Computed values

1. Y6Rh2In (space group Immm, orthorhombic): r2SCAN average Bader volume per Y atom 21.3 Å3, average Bader volume per Rh atom 32.2 Å3, average Bader volume per In atom 44.3 Å3
2. Cr3Ge (space group Fm-3m, cubic): LDA (VWN) net spin moment 0.0 μB/atom
3. triclinic CaSi2O5, B-on-Si substitution (site 2 of 5), 1 in 8: optB86b-vdW net spin magnetisation per cell 1 Bohr magnetons, largest local magnetic moment (spin contribution) 0.570 Bohr magnetons
4. Y3AlTiS7 (space group P63, hexagonal): r2SCAN Y root mean square displacement (1D RMSD) at 298 K 0.094 Å, Al root mean square displacement (1D RMSD) at 298 K 0.088 Å, Ti root mean square displacement (1D RMSD) at 298 K 0.082 Å, S root mean square displacement (1D RMSD) at 298 K 0.089 Å
5. PdC2 (space group Pa-3, cubic): SevenNet-l3i5 (machine-learned potential) minimum optical phonon frequency ω_min at the Γ point (imaginary modes negative) 107.6 1/cm
6. Lu2W3O12 (space group Pbcn): r2SCAN conduction-band effective mass along b 1.2 mₑ, effective mass of electrons along the crystallographic c axis 1.2 mₑ, electron mass parallel to the a-axis 17 mₑ
7. vanadium disulfide (space group P-3m1, trigonal): rev-vdW-DF2 mass density 3.81 g/cc, decomposition energy ΔE_d (compound minus competing phases) 9 meV atom⁻¹, electronic DOS g(E_F) 0.76 per eV per atom
8. La6GeSb2S3 (space group C2/m, monoclinic): r2SCAN+rVV10 nearest-neighbour bond length d(La–S) 2.99 Å, nearest-neighbour bond length d(La–Ge) 3.05 Å, nearest-neighbour bond length d(La–Sb) 3.16 Å
9. ErHBr2 (space group R3m, rhombohedral): r2SCAN+rVV10 conduction-band effective mass 1.00 mₑ
10. C14H12N2O3 (space group Cc, monoclinic): HSE06 calculated VBM–CBM gap 2.7 eV
11. AlB2-type hafnium diboride (space group P6/mmm, hexagonal), +1.5% uniaxial strain along [11-20]: HSE06 calculated VBM–CBM gap 0.0 eV [expt.: unstrained HfB2 (P6/mmm): band gap 0 eV (a metal, no gap)]
12. Ba2PdAs2 (space group C2/m), (100) surface, ending in Ba over As: r2SCAN+rVV10 direction-averaged surface stress (tensile positive) -1.1 N/m
13. Cr2RhWO8 (space group Cmmm): r2SCAN+U oxygen 2p occupation number per atom 4.9, VBM-referenced center of mass of the occupied O 2p partial DOS -4.24 eV
14. (110) Ga2Si2O7 surface (space group C2/m, monoclinic), 14.5 Å film: r2SCAN valence band maximum below the vacuum level 8.3 eV
15. CaFeO2Br (space group C2/m, monoclinic): r2SCAN+U shifted to the HSE06 gap static index of refraction (electronic only) 1.94, electronic contribution to the dielectric constant 3.75, n(589 nm) 1.99, Δn(λ → ∞) 0.101, birefringence Δn at 589 nm 0.122, constringence 21
16. Sc2ZrNi4Ge2Si2 (space group Immm, orthorhombic): r2SCAN ε″ (interband, 3 eV) 13, ε″ (interband, 5 eV) 10